Simulation summary

monoclinic K2 Mo1 O2 S2 (#15) | r2SCAN+rVV10 | formation enthalpy: -1.72 eV per atom
K2Ca3Si3O10 (C2/c) | r²SCAN | formation enthalpy: -3.06 eV per atom